Computed values

DFT (r2SCAN) gives PtAlSi (F-43m) a nearest-neighbour bond length d(Pt–Al) of 2.51 angstrom and a nearest-neighbour bond length d(Pt–Si) of 2.51 angstrom.